DFT results

Formula & Space group & Functional & Spread of the superconducting gap over the Fermi surface in r2SCAN, with any correction for spin-orbit coupling [%] & London penetration depth without defects in r2SCAN, with any correction for spin-orbit coupling [nm] & Coherence length without defects in r2SCAN, with any correction for spin-orbit coupling [nm] & Product of λ and the phonons' mean square energy in r2SCAN, with any correction for spin-orbit coupling [meV²] & Logarithmic mean energy of the phonons that couple in r2SCAN, with any correction for spin-orbit coupling [meV] \\
\hline
monoclinic C$_6$Nb$_5$Zr & C2/m, #12 & r2SCAN meta-GGA & 25 & 44 & 42 & 1304 & 26.6 \\